| Formula | Space group | Case | Method | r2SCAN superconducting transition temperature from isotropic Eliashberg theory including any spin-orbit correction [K] |
|---|---|---|---|---|
| Y2Zr6N7 | Fm-3m | spin-orbit: if heavy | isotropic Eliashberg theory in r2SCAN | 3.7 |